Simulation summary

At the r2SCAN level, Bi₂CrS₄ (space group C2/m) shows an energy above hull of 84 meV/atom, a cohesive energy of 3.39 eV/atom, a states at Fermi level of 0.08 per eV per atom, an unenhanced Sommerfeld coefficient of 1.26 mJ/(mol K²), a density of 6.04 g/cm³ and a formation energy with spin-orbit coupling of -0.469 eV/atom.
At the r2SCAN level, NaCrPu₂N₄ (space group Cmcm) shows an energy above hull of 79 meV/atom, a cohesive energy of 4.81 eV/atom, a states at Fermi level of 0.39 per eV per atom, an unenhanced Sommerfeld coefficient of 7.28 mJ/(mol K²), a density of 8.38 g/cm³ and a formation energy with spin-orbit coupling of -1.067 eV/atom.
At the r2SCAN level, NbFeAs (space group Pnma) shows an energy above hull of 135 meV/atom, a cohesive energy of 5.05 eV/atom, a states at Fermi level of 0.55 per eV per atom, an unenhanced Sommerfeld coefficient of 3.93 mJ/(mol K²) and a density of 8.44 g/cm³.
At the r2SCAN level, Sr₂Zn₄In₃Sn (space group P4̄m2) shows an energy above hull of 56 meV/atom, a cohesive energy of 2.36 eV/atom, a states at Fermi level of 0.34 per eV per atom, an unenhanced Sommerfeld coefficient of 8.1 mJ/(mol K²), a density of 6.22 g/cm³ and a formation energy with spin-orbit coupling of -0.367 eV/atom.
At the r2SCAN level, Sr₂Ag₂Ge (space group C2/m) shows an energy above hull of 79 meV/atom, a cohesive energy of 3.02 eV/atom, a states at Fermi level of 0.53 per eV per atom, an unenhanced Sommerfeld coefficient of 6.20 mJ/(mol K²) and a density of 5.37 g/cm³.
According to r2SCAN, HfPt₆Sb (space group P4/mmm) has an energy above hull of 74 meV/atom, a cohesive energy of 6.01 eV/atom, a states at Fermi level of 0.41 per eV per atom, an unenhanced Sommerfeld coefficient of 7.76 mJ/(mol K²), a density of 18.61 g/cm³ and a formation energy with spin-orbit coupling of -0.604 eV/atom.
According to r2SCAN, IrCu3Al6 (space group P3m1) has an energy above hull of 0.0 meV/atom, a cohesive energy of 4.48 eV/atom, a states at Fermi level of 0.16 per eV per atom, an unenhanced Sommerfeld coefficient of 3.7 mJ/(mol K²), a density of 6.06 g/cm³ and a formation energy with spin-orbit coupling of -0.440 eV/atom.
At the r2SCAN level, TmCoC2 (space group Amm2) shows an energy above hull of 0.0 meV/atom, a states at Fermi level of 0.36 per eV per atom, an unenhanced Sommerfeld coefficient of 3.36 mJ/(mol K²) and a density of 9.16 g/cm³.